First-principles data

Pt3Sn (Pmmn) | DFT (r2SCAN) | calculated electronic band gap 0.00 eV
monoclinic Zr₄Cd₂O (C2/m) | DFT (r2SCAN) | calculated electronic band gap 0.00 eV
orthorhombic C₄H₉Br₂NO₂ (P2₁2₁2₁) | hybrid DFT (HSE06) | calculated electronic band gap 5.65 eV
triclinic Nd₄V₅Si₄O₂₂ (P-1) | hybrid DFT (HSE06) (remark: 4f levels left out) | calculated electronic band gap 1.28 eV